Simulation summary

| formula | space group | case | method | surface energy [J/m2] |
|---|---|---|---|---|
| Zr5Sb3P (0001) | P6_3/mcm, hexagonal | outermost layer a half layer of Zr2P, subsurface Zr3Sb3 | r²SCAN | 1.24 |
| Zr3B2N2 (10-12) | P-6m2, hexagonal | - | r²SCAN | 2.36 |
| Ag2Ni2AsO6 (010) | C2/m, monoclinic | outermost layer AgNiO2, subsurface AsO2 | r²SCAN | 0.84 |
| Ti3SeS5 (011) | Pmn2_1, orthorhombic | - | r2SCAN+rVV10 | 0.35 |